Calculated properties

compound & symmetry & functional & V/N [Å^3/atom] \\
\hline
PtPdCe$_4$N$_4$ & Cmmm & r2SCAN & 16.1 \\
Sn$_8$AuAg & C222 & r2SCAN & 25.6 \\
CuZnRhO4 & Imma & r²SCAN+U & 10.9 \\
PbTh$_2$C & R$\bar{3}$m & r2SCAN & 25.6 \\